First-principles data

## Cu3AsS4 (Pmn21)
r2SCAN + SOC results
remark: The undoped crystal's own electrons and holes change the coefficient by 10 μV/K or more up to 10¹⁸ per cm³ at 300 K, up to 10²⁰ at 600 K and up to 10²⁰ at 900 K, and the second set's often at heavier doping and lower temperature too. Those values, of which some even have their sign reversed, hang on the gap, and on giving electrons and holes the same relaxation time. r2SCAN usually makes a gap too narrow. HSE06 gives these bands a gap of 0.94 eV
undoped conductivity over relaxation time (300 K): 0.052 ×10¹⁸ per Ω m s
undoped conductivity over relaxation time (600 K): 0.69 ×10¹⁸ per Ω m s
undoped conductivity over relaxation time (900 K): 2.5 ×10¹⁸ per Ω m s

## AgInSe2 (R-3m)
r2SCAN + SOC results
remark: The undoped crystal's own electrons and holes change the coefficient by 10 μV/K or more up to 10²¹ per cm³ at 300 K, up to 10²¹ at 600 K and up to 10²¹ at 900 K, and the second set's often at heavier doping and lower temperature too. Those values hang on the overlap, and on giving electrons and holes the same relaxation time. r2SCAN can close a real gap. HSE06 gives these bands a gap of 0.15 eV
undoped conductivity over relaxation time (300 K): 29 ×10¹⁸ per Ω m s
undoped conductivity over relaxation time (600 K): 42 ×10¹⁸ per Ω m s
undoped conductivity over relaxation time (900 K): 58 ×10¹⁸ per Ω m s